Simulation summary

When Ag$_2$S$_3$ [Fdd2] is calculated with r2SCAN+rVV10, the unit-cell volume is 892.8 Å³ and the number of formula units Z is 8.